DFT results

trigonal Cl3I4Ta3Te in P3m1 by r2SCAN+rVV10 → Vzz(Ta) -15.3 ×10²¹ V/m², EFG asymmetry parameter η at the Ta site 0.16, magnitude of e²qQ/h at the Ta site 1173 MHz, max. NQR freq. (Ta) 251 MHz, Vzz(Te) 0.074 ×10²¹ V/m², EFG asymmetry parameter η at the Te site 0.00
trigonal CGe2OTi4 in P-3m1 by r2SCAN meta-GGA → worst-axis ρ0λ 27.3 ×10⁻¹⁶ Ω m²
monoclinic Sb4Se7Sn in P2_1/m, substitutional aluminum impurity at the tin site, 1 in 4 by BEEF-vdW (remark: doubtful: it includes the strain energy of another functional's geometry) → energy of substitution 0.13 eV
Sn3PtS5Te3 in Cm, neutral O interstitial, 24-atom cell by rVV10 → max. displacement of host atoms 0.629 Å